DFT results

CsZnAuTe$_2$ (Cmme) | an optimally tuned hybrid (PBE-based, with a spin-orbit correction) | calculated excess of the least direct gap over the band gap, by the optimally tuned hybrid 0.50 eV